First-principles data

Q: What does r²SCAN give for monoclinic AgInF4 (space group P21/c)?
A: The single-crystal elastic constant C46 is -8.3 GPa.